Simulation summary

r²SCAN+rVV10 with HSE06 band edges gives cubic lanthanum tristannide (110) on a cubic boron arsenide (110) substrate (remark: this method failed a lab check: a barrier's change between two metals on one substrate) a Schottky barrier Φ_n of 1.39 eV and a Schottky barrier Φ_p of 0.36 eV. r2SCAN gives Sc2Pd2Ge (C2/c) (remark: metallic, and in good metals electrons carry most of the heat) a B/G of 2.93, a longitudinal sound velocity of 5.01 km s⁻¹, a speed of sound (transverse waves) of 2.42 km s⁻¹, a Debye sound velocity v_D of 2.72 km s⁻¹, a Debye temp. of 311 K and an amorphous limit of the lattice thermal conductivity of 0.81 W/mK. r2SCAN predicts that Ni3Mn2Ge (R-3m) has an E_form of -0.30 eV/atom. PBEsol gives HgInGaS4 (I-4) (1 + 1 superlattice) a volume per atom of 24.1 A^3/atom. r2SCAN predicts that ScOsH5 (Cmcm) has an energy separation ΔE to the next valence band of 0.08 eV. r2SCAN gives W3Ta (Cm) a C11 of 454 GPa, a C12 of 223 GPa, a C13 of 188 GPa, a C22 of 460 GPa, a C23 of 191 GPa and a C33 of 491 GPa. r2SCAN predicts that Ga3Al3N5P (Pmm2) (-1% uniaxial strain along [010]) has a reflectivity R(λ = 589 nm) of 17.48 %, a refractive index n (λ = 589 nm) of 2.433, a k at 589 nm of 0.090, a refractive index n (λ = 193 nm) of 2.705 and a k at 193 nm of 1.754. r²SCAN with HSE06 band edges gives LaPd5 on F-terminated diamond(001) (remark: this method failed its lab check) a Schottky barrier Φ_n of 0.38 eV and a Schottky barrier Φ_p of 4.92 eV. r2SCAN gives amorphous W40Ni25P25Si10 (remark: a learned potential made the glass) a resistivity ρ at room temperature (Kubo-Greenwood) of 218 μΩ-cm. r2SCAN gives BaSbAsO6 (P312) (at 300 K) a median group speed of heat-carrying modes in the direction of poorest heat conduction of 1.8 km s⁻¹ and a median τ of heat-carrying phonons along the direction of lowest κ of 15 ps. r²SCAN+rVV10 predicts that FeB-structured titanium monosilicide (001) with a lead (001) overlayer has a work of separation (WoS) of 1.28 J m-2, an adhesion work (no more than twice the surface energy of the metal) of 0.93 J m-2, a wetting angle of 0 degrees and an equilibrium interfacial distance d_0 of 2.09 Å. r²SCAN+rVV10 gives CaBi2Se4 (R-3m) (at 600 K) a lattice thermal conductivity κ_L in the a direction of 1.6 W/mK and a b-direction phonon thermal conductivity k_ph of 1.6 W/mK. optPBE-vdW gives V2Ni3PtSi6 (Fmm2) (remark: doubtful: it includes the strain energy of another functional's geometry) an enthalpy of mixing ΔH_mix from the P-4m2 end members VNi2Si3 and VPt2Si3 of 7.957 meV/atom. r2SCAN gives PdLaSbO6 (P312) (remark: signs depend on the cell's orientation) a frequency-doubling coefficient d22 of 11.2 pm/V. r²SCAN+U predicts that MgVO2 (Fd-3m) has an electric field gradient (EFG) V_zz at magnesium nuclei of -0.31 ×10²¹ V/m², a Mg-site field-gradient asymmetry parameter of 0.41, an unsigned quadrupole coupling constant (QCC) of Mg of 1.51 MHz, a highest NQR transition frequency for Mg of 0.440 MHz, an electric field gradient (EFG) V_zz at vanadium nuclei of 0.25 ×10²¹ V/m² and a V-site field-gradient asymmetry parameter of 0.15. r2SCAN gives In4AlN5 (Cm) (-0.5% biaxial strain in the (001) plane) a volume per atom of 14.4 A^3/atom. r2SCAN gives InCu2Si (P21/m) a nearest-neighbour bond length d(Cu–Si) of 2.40 Å and a nearest-neighbour bond length d(Cu–In) of 2.73 Å. r²SCAN+U gives Ba2Cu2AlF11 (P32) an avg. Bader charge (Ba) of 1.77 e, an avg. Bader charge (Cu) of 1.42 e, an avg. Bader charge (Al) of 2.63 e and an avg. Bader charge (F) of -0.82 e. r²SCAN+U gives spiroffite (Mn2Te3O8) a C44 of 19.3 GPa, a C55 of 34.0 GPa, a C66 of 17.0 GPa, a C15 of 0.0 GPa, a C25 of 8.1 GPa and a C35 of -10.0 GPa. r2SCAN gives AlTa4 (I4/m) an E_form of -0.07 eV/atom. Experiment gives AlTa4 (phase not stated) a formation enthalpy of -43.5 kJ/mol (298 K, Knudsen effusion mass spectrometry). r2SCAN gives Rh7Cr (Fm-3m) a μ_0M_s of 0.18 T and a spin polarisation at the Fermi level of 18 %. HSE06 predicts that O vacancy in amorphous La2O3 (remark: this method missed its lab check; a learned potential made the glass) has a standard deviation of the vertical +1 → +2 trap level above the valence band edge, taken over sites of 0.26 eV and a standard deviation of the vertical +1 → 0 trap level above the valence band edge, taken over sites of 0.13 eV. r2SCAN predicts that amorphous Si72Na12B8P8 oxide (remark: a learned potential made the glass) has a DC dielectric constant of 4.26. PBEsol+U gives ZnCaOS (P63mc) a volume per atom of 16.7 A^3/atom.